DFT results

| crystal | symmetry | case | functional | remark | result |
|---|---|---|---|---|---|
| amorphous Si13Sb7Te80 | - | - | r2SCAN with HSE06's shift | a learned potential made the glass; this method failed a lab check: Tauc gap, between like materials | computed Tauc gap 0.725 eV |
| YB12 on an O-terminated diamond(111) substrate | - | - | DFT-r2SCAN | - | interface energy -4.48 J/m² |
| Pt2SnO6 | C2/m | - | r2SCAN+rVV10 shifted to the HSE06 gap | - | refractive index at long wavelengths 2.39; electronic permittivity 5.70; refractive index at 589 nm 2.49; birefringence at long wavelengths 0.496; birefringence at 589 nm 0.555; Abbe number 19 |
| FrRuCl6 (francium ruthenium chloride) | R-3m | - | DFT-HSE06 | - | computed band gap 1.50 eV |
| Co1 O6 Sb1 Zr1 | P42nm | at 600 K | r2SCAN+U | - | lattice thermal conductivity (a) 4.2 W/(m K); lattice thermal conductivity (b) 4.2 W/(m K); lattice thermal conductivity (c) 4.4 W/(m K) |
| Cs2TlYCl6 | P21/c | - | r2SCAN+rVV10 | - | electron effective mass 1.10 m_e |
| Ta4NbRh intermetallic | Cmmm | - | DFT-r2SCAN | - | resistivity at 300 K 13.0 μΩ cm |
| Hg1 Pb3 Se2 Te2 | R-3m | - | PET-OMAD-S (machine-learned potential) | - | lowest optical phonon at the zone centre (negative if imaginary) 35.93 cm⁻¹ |
| LaRh2(111)/InSb(111)A Schottky contact | - | - | r2SCAN+rVV10 with HSE06 band edges | this method failed a lab check: a barrier's change between two metals on one substrate | electron barrier -0.286 eV; hole barrier 0.375 eV |
| CaY2BiO6 (calcium yttrium bismuth oxide) | R3 | - | DFT-r2SCAN | - | largest spin moment within a sphere 0.18 μB |
| Rb3Np3TiS8 (rubidium neptunium titanium sulfide) | R-3m | - | r2SCAN+rVV10 | - | formation energy -1.81 eV/atom |
| lithium orthotellurate | R-3 | - | DFT-r2SCAN | - | r2SCAN gap without the coupling 3.90 eV |